Crystal & Symmetry & System & Method & Calculated bandgap energy [eV] \\
\hline
Pb$_{5}$C$_{3}$Ge$_{2}$ & #160 & under 2 GPa & r2SCAN & 0.00 \\